Calculated properties

A dilute substitutional Mg impurity at the Hf site (Mg_Hf) in AlB2-type HfB2 was studied in r²SCAN, where its ΔH_sol at saturation equals -0.08 eV and its ΔV equals -1.0 Å³ per solute atom.
A dilute P dopant in zirconium palladium copper silicide (ZrPdCuSi2) in I-4m2, No. 119 was studied in r²SCAN (remark: it replaces Si), where its ΔH_sol at saturation equals 0.75 eV and its ΔV equals -1.4 Å³ per solute atom.
Within r²SCAN, a dilute P dopant in α-Ta2C in P-3m1, No. 164 (remark: it replaces C) is found to have a ΔH_sol at saturation of 2.37 eV and a ΔV of 8.8 Å³ per solute atom.
A dilute Cu dopant in intermetallic NiPt3 in P4/mmm, No. 123 was studied in r²SCAN (remark: it replaces Pt), where its ΔH_sol at saturation equals 0.22 eV and its ΔV equals -3.0 Å³ per solute atom.
A dilute Te dopant in intermetallic TiAl3 in I4/mmm, No. 139 was studied in r²SCAN (remark: it replaces Al), where its ΔH_sol at saturation equals 1.40 eV and its ΔV equals 7.2 Å³ per solute atom.
A dilute Ti dopant in tantalum gallium carbide (Ta3GaC2) in P63/mmc, No. 194 was studied in r²SCAN (remark: it replaces Ta), where its ΔH_sol at saturation equals -0.18 eV and its ΔV equals -1.8 Å³ per solute atom.
A dilute As dopant in B2 FeRh in Pm-3m, No. 221 was studied in r²SCAN (remark: it replaces Fe), where its ΔH_sol at saturation equals 0.83 eV and its ΔV equals 0.4 Å³ per solute atom.
Within r²SCAN, a dilute P dopant in niobium germanide (NbGe2) in P6222, No. 180 (remark: it replaces Ge) is found to have a ΔH_sol at saturation of 0.93 eV and a ΔV of -2.9 Å³ per solute atom.
A dilute Co dopant in rock salt TaN was studied in r²SCAN (remark: it replaces Ta), where its ΔH_sol at saturation equals 0.19 eV, its ΔV equals -3.1 Å³ per solute atom and its μ_solute equals 1.9 Bohr magnetons.
A dilute Rh dopant in AlB2-type YSi2 was studied in r²SCAN (remark: it replaces Si), where its ΔH_sol at saturation equals -0.97 eV, its ΔV equals -2.3 Å³ per solute atom and its vacancy–solute binding energy at the most strongly binding neighbor site equals -0.28 eV.
Within r²SCAN, a dilute Bi dopant in calcium ruthenium germanide (CaRu2Ge2) in I4/mmm, No. 139 (remark: it replaces Ge) is found to have a ΔH_sol at saturation of 1.04 eV and a ΔV of 10.9 Å³ per solute atom.
A dilute Al dopant in hexagonal Laves phase TaFe2 was studied in r²SCAN (remark: it replaces Fe), where its ΔH_sol at saturation equals 0.13 eV and its ΔV equals 0.3 Å³ per solute atom.
A dilute Sb dopant in ThCr2Si2-type SmIr2Si2 was studied in r²SCAN (remark: it replaces Si), where its ΔH_sol at saturation equals 1.21 eV and its ΔV equals 9.2 Å³ per solute atom.
A dilute Zr solute in hexagonal Mn3Sn in P63/mmc was studied in r²SCAN (remark: it replaces Mn), where its ΔH_sol at saturation equals 0.64 eV, its ΔV equals 9.5 Å³ per solute atom and its μ_solute equals 0.5 Bohr magnetons.
Within r²SCAN, a dilute Cu solute in NbO in Pm-3m (remark: it replaces Nb) is found to have a ΔH_sol at saturation of 1.99 eV and a ΔV of -1.8 Å³ per solute atom.
A dilute Ti dopant in Nb4AlC3 MAX phase was studied in r²SCAN (remark: it replaces Nb), where its ΔH_sol at saturation equals -0.26 eV and its ΔV equals -2.8 Å³ per solute atom.
A dilute Ru dopant in beta-NiAl was studied in r²SCAN (remark: it replaces Ni), where its ΔH_sol at saturation equals 0.34 eV and its ΔV equals 3.9 Å³ per solute atom.
Within r²SCAN, a dilute Ga dopant in dysprosium titanium germanide (DyTiGe) in P4/nmm, No. 129 (remark: it replaces Ge) is found to have a ΔH_sol at saturation of 0.09 eV and a ΔV of 2.1 Å³ per solute atom.
A dilute Si dopant in intermetallic SrCuSn2 in Cmcm, No. 63 was studied in r²SCAN (remark: it replaces Sn), where its ΔH_sol at saturation equals 0.53 eV and its ΔV equals -13.7 Å³ per solute atom.
A dilute substitutional O impurity at the C site (O_C) in hafnium tantalum carbide (Hf5TaC6) in C2/m, No. 12 was studied in r²SCAN, where its ΔH_sol at saturation equals 0.31 eV and its ΔV equals -0.4 Å³ per solute atom.
Within r²SCAN, a dilute As dopant in hafnium germanide (Hf5Ge3) in P63/mcm, No. 193 (remark: it replaces Ge) is found to have a ΔH_sol at saturation of 0.26 eV and a ΔV of -0.8 Å³ per solute atom.
A dilute Pd dopant in intermetallic MnCo2Ga8 in Cmmm, No. 65 was studied in r²SCAN (remark: it replaces Co), where its ΔH_sol at saturation equals 0.51 eV and its ΔV equals 10.2 Å³ per solute atom.
Within r²SCAN, a dilute substitutional O impurity at the N site (O_N) in gallium titanium nitride (GaTi3N2) in P63/mmc, No. 194 is found to have a ΔH_sol at saturation of 0.31 eV and a ΔV of -0.6 Å³ per solute atom.
A dilute substitutional F impurity at the O site (F_O) in α-SnO in P4/nmm, No. 129 was studied in r2SCAN+rVV10, where its ΔH_sol at saturation equals 0.74 eV, its ΔV equals -3.5 Å³ per solute atom and its vacancy–solute binding energy at the most strongly binding neighbor site equals 1.19 eV.
A dilute Au dopant in hafnium telluride (Hf3Te2) in I4/mmm, No. 139 was studied in r2SCAN+rVV10 (remark: it replaces Te), where its ΔH_sol at saturation equals 1.35 eV and its ΔV equals -7.4 Å³ per solute atom.
Within r²SCAN, a dilute Si dopant in yttrium iridium oxide (Y2Ir2O7) in Fd-3m, No. 227 (remark: it replaces Ir) is found to have a ΔH_sol at saturation of 1.59 eV and a ΔV of -8.6 Å³ per solute atom.